First-principles data

Calculations on Cu2MgTa in Pmmm, no. 47 with MS-B86bl yield a cell volume V (4 atoms) of 59.68 Å³.
With r²SCAN, we obtain for Na3CrF6 in P21/c a cell volume V (Z = 2) of 242.4 Å³.
With r2SCAN+U, we obtain for Ni4O12P3 in P21/c, no. 14 a cell volume V (Z = 4) of 814.7 Å³ and a volume per atom of 10.72 Å³.
With PBEsol, we obtain for Au8Ag3 in C2/m a cell volume V of 371.4 Å³ and a number of atoms in the cell of 22.
Calculations on fluorite calcium difluoride with PBEsol yield a cell volume V of 159.7 Å³ and a number of atoms in the cell of 12.
With r2SCAN+rVV10, we obtain for Cs4P3 in Cmcm, no. 63 a cell volume V (Z = 4) of 1022 Å³.
With SOGGA11, we obtain for YSc2AlN4 in Cm a cell volume V (16 atoms) of 184.0 Å³.
With MACE-MPA-0 (machine-learned potential), we obtain for GaAlNAs in Pmm2 (remark: doubtful: it relaxed to a cell whose proportions differ from the given one's by over 8%) a cell volume V of 64.93 Å³ and a number of atoms in the cell of 4.
With PBEsol, we obtain for Al2NbRu3 in Cmmm, no. 65 a cell volume V of 167.6 Å³ and a number of atoms in the cell of 12.
With HISS, we obtain for AlCaZn in P-62m, no. 189 a cell volume V (Z = 3) of 195.0 Å³.
Calculations on SrMoSe3 in Pm-3m with PET-MAD-S 1.6 (machine-learned potential) yield a cell volume V of 123.8 Å³ and a number of atoms in the cell of 5.
Calculations on β-lithium metatitanate with r2SCANh yield a cell volume V of 419.0 Å³ and a number of atoms in the cell of 48.
Calculations on titanium(II) oxide in P63/mmc, no. 194 with r²SCAN yield a cell volume V of 38.36 Å³ and a number of formula units Z of 2.
With SOGGA, we obtain for PdPt5W2 in C222, no. 21 a cell volume V of 236.3 Å³ and a number of formula units Z of 2.
Calculations on indium monoarsenide in P63/mmc, no. 194 with BLYP yield a cell volume V of 106.4 Å³ and a number of formula units Z of 2.
Calculations on lead zirconate titanate 50/50 in P4/mmm, no. 123 with PBEsol yield a cell volume V of 131.9 Å³ and a number of atoms in the cell of 10.
Calculations on Ba3OSb2 in Pbam, no. 55 with r²SCAN yield a cell volume V of 821.8 Å³, a number of formula units Z of 4 and a volume per atom of 34.24 Å³.
With r²SCAN, we obtain for MoPt in Pmma a cell volume V (4 atoms) of 60.48 Å³.
With SevenNet-l3i5 (machine-learned potential), we obtain for SrCaRu2Pb4O12 in P-1 a cell volume V of 297.3 Å³ and a number of atoms in the cell of 20.
Calculations on GaAlSe3 in Cc with r2SCAN+rVV10 yield a cell volume V of 495.4 Å³ and a number of atoms in the cell of 20.
Calculations on Ge5N8Si in R-3m, no. 166 with PET-OMat-S+D3(BJ) (machine-learned potential) yield a cell volume V (hexagonal axes) of 407.4 Å³ and a number of atoms in the cell of 42.
With PBEsol, we obtain for Cd4HgS2Se3 in Cm, no. 8 a cell volume V of 539.0 Å³ and a number of formula units Z of 2.
With r²SCAN, we obtain for Ni7P4 in P-6m2 a cell volume V (11 atoms) of 129.7 Å³.
Calculations on brookite (titanium(IV) oxide) with PBEsol yield a cell volume V (Z = 8) of 256.0 Å³.